DFT results

Compound & Space group & Case & expt. & Method & Remark & Result \\
\hline
Ir on InAlAs$_{2}$ (110) & - & - & - & r2SCAN with HSE06 band edges & this method failed a lab check: a barrier's change between two contacts on one III–V crystal; this method failed a lab check: a barrier's change between two nitrides or other such compounds on Si or Ge & electron barrier 0.409 eV; hole barrier 0.951 eV \\
Ca$_{4}$Au$_{3}$In & #47 & - & - & r2SCAN meta-GGA & - & reflectance (450 nm) 38 %; reflectance (550 nm) 58 %; reflectance (633 nm) 75 %; reflectance (650 nm) 77 % \\
InTeCl & #14 & - & - & r2SCAN and r2SCAN+rVV10 & - & highest polar longitudinal frequency 317 cm-1 \\
spinel ZnCr$_{2}$S$_{4}$ & #227 & - & - & optB86b-vdW & - & spin moment of Cr 2.60 μB \\
Ru2PtGa3 & Cmmm & - & - & r2SCAN meta-GGA & - & states at Fermi level with spin-orbit coupling 0.21 per eV per atom \\
BaAgF$_{6}$ & #2 & - & - & r2SCAN meta-GGA & - & mean spins with what they induce (Ag) 1 μB \\
ordered Hf$_{0.5}$Zr$_{0.5}$O$_{2}$ & #7 & Ta$_\text{Hf}$-Y$_\text{Zr}$, an ordered alloy & - & PBE0 & - & binding energy (positive if they attract) (Ta_Hf(+1) + Y_Zr(0) → Ta_Hf–Y_Zr(+1)) 0.14 eV; binding energy (positive if they attract) (Ta_Hf(+1) + Y_Zr(-1) → Ta_Hf–Y_Zr(0)) 0.26 eV; binding energy (positive if they attract) (Ta_Hf(0) + Y_Zr(-1) → Ta_Hf–Y_Zr(-1)) 0.13 eV \\
filled skutterudite NdRu4P12 & - & - & - & r2SCAN meta-GGA & - & interband ε2 (3 eV) 13; interband ε2 (5 eV) 17 \\
Sc$_{5}$ZrP$_{6}$ & #12 & - & - & r2SCAN meta-GGA & - & bulk modulus 109 GPa \\
KMo$_{3}$O$_{8}$ & #15 & - & - & r2SCAN+U & - & net moment 0.00 μB per atom \\
Ga$_{9}$NAs$_{8}$ & #157 & As$_\text{i}^{0}$ center, 36-atom cell & - & r2SCAN meta-GGA & - & largest shift of a host atom 0.994 Å \\
Ba1 N2 Ti1(010) slab & Pbca, #61 & - & - & HSE06, as a correction to r2SCAN+rVV10 & - & surface ionisation energy by HSE06 2.22 eV; surface electron affinity by HSE06 at the most stable face -0.36 eV \\
Rb$_{4}$CaPu$_{3}$O$_{8}$ & #166 & - & - & r2SCAN+U & - & plasma frequency 0.68 eV; rms Fermi velocity 1.04 ×10⁵ m/s; resistivity times mean free path 117 ×10⁻¹⁶ Ω m²; lowest plasma frequency 0.15 eV; highest plasma frequency 0.83 eV; resistivity times mean free path along best axis 79.7 ×10⁻¹⁶ Ω m² \\
CaMn(HAsO$_{4}$)$_{2}$·2H$_{2}$O & #2 & - & refractive index 1.642 (fluckite, at 589 nm, greatest principal value) & r2SCAN+U+rVV10 shifted to the HSE06 gap & - & refractive index at long wavelengths 1.65; electronic permittivity 2.72; refractive index at 589 nm 1.67; birefringence at long wavelengths 0.021; birefringence at 589 nm 0.021; Abbe number 53 \\
SrPdO2 & Cmcm & - & - & HSE06 hybrid DFT & - & calculated least direct gap 2.77 eV; calculated band gap with spin-orbit coupling 2.40 eV \\
Ga2SnTe4 & Cccm & - & - & r2SCAN+rVV10 shifted to the HSE06 gap & - & refractive index at long wavelengths 3.70; electronic permittivity 13.7; refractive index at 589 nm 4.66; birefringence at long wavelengths 0.067; birefringence at 589 nm 1.010; onset of direct absorption at 1 per μm 1.27 eV \\
BaMoF$_{7}$ & #11 & - & - & r2SCAN+U & - & nearest neighbours (Mo–F) 1.90 Å; nearest neighbours (Ba–F) 2.65 Å \\
Y$_{8}$Si$_{5}$As & #82 & V$_\text{Y}^{0}$ center (site 1 of 2), 28-atom cell & - & r2SCAN+rVV10 & - & density of states within about 0.4 eV of the Fermi level 0.327 states/eV per atom \\
β-Sn & - & - & - & r2SCAN+SOC & - & density of states within about 0.2 eV of the Fermi level 0.444 states/eV per atom; mean Fermi velocity 13.11 10⁵ m/s \\
MnWO4 & P2/c & gap: HSE06, wavelength: 193, period: 100, width: 30, height: 125 & - & Meep, on r2SCAN+U with the gap of HSE06 & - & wire-grid extinction ratio at 193 nm 56.1 dB; wire-grid transmittance at 193 nm 34 % \\
ordered Ta$_{0.5}$Nb$_{0.5}$Zn$_{2}$ & #216 & - & - & r2SCAN meta-GGA & - & volume 14.6 Å³ per atom \\
Ba$_{3}$Sc$_{2}$HfO$_{9}$ & #164 & - & - & r2SCAN meta-GGA & - & net moment 0.13 μB per atom \\
Ca3CoC4 & C2/m & -1% biaxial strain in the (100) plane & - & DFT (PBEsol) & - & lowest optical phonon at the zone centre (negative if imaginary) 84.35 cm⁻¹ \\
Cu$_{2}$SnS$_{3}$ & #36 & at 300 K & - & r2SCAN meta-GGA & - & cubic forces at classical thermal displacements percent of harmonic 24; four phonon percent of heat carrying phonons scattering 20; tunnelling percent of conductivity 2 \\
MnSb$_{2}$Te$_{4}$ & #12 & - & - & r2SCAN+rVV10 & - & energy of formation -0.24 eV per atom \\
Sr$_{4}$YTi$_{3}$O$_{12}$ & #229 & - & - & r2SCAN meta-GGA & - & volume 13.0 Å³ per atom \\
LaSbO$_{2}$Se & #63 & - & - & r2SCAN meta-GGA & - & mean electron mass 0.66 electron masses \\
Hf$_{2}$Cu$_{2}$Ga$_{3}$ & #12 & - & - & r2SCAN meta-GGA & - & interband ε2 (3 eV) 16; interband ε2 (5 eV) 11 \\
NdFeSi & #129 & - & - & PBEsol+DMFT at 600 K with a fixed double counting & 4f levels left out & magnetic ions' share of the states at the poorer edge of the gap by DMFT, taken as 0 if there is no gap or a wide band sets it 0.00 % \\
SrGa3(BO3)4 & R32 & - & - & r2SCAN meta-GGA & - & field gradient Vzz (Sr) -3.51 ×10²¹ V/m²; field gradient's asymmetry (Sr) 0.00; quadrupole coupling size (Sr) 25.9 MHz; highest NQR line (Sr) 4.31 MHz; field gradient Vzz (Ga) 3.35 ×10²¹ V/m²; field gradient's asymmetry (Ga) 0.18 \\
2H-SnS$_{2}$ & #164 & Nb$_\text{Sn}$ center & - & r2SCAN+rVV10 with HSE06 band edges & - & zero phonon line (hole capture at charge 0) 1.37 eV; relaxation energy (hole capture at charge 0) 0.29 eV; mean phonon energy (hole capture at charge 0) 25 meV; lower bound on the Huang Rhys factor (hole capture at charge 0) 11.9; classical barrier to nonradiative capture (hole capture at charge 0) 1.00 eV; emission peak if radiative (hole capture at charge 0) 1.08 eV \\
Cs2PuB2O7 & C2/c & - & - & r2SCAN meta-GGA & - & electron mass (along [101]) 9.7 m_e; electron mass (along b) 26 m_e \\